DFT results

[r2SCAN+U] NiCsO2 [No. 12]: ΔE_f = -1.23 eV per atom
[r2SCAN meta-GGA] BeCd3Te4 [Amm2]: ΔE_f = -0.48 eV per atom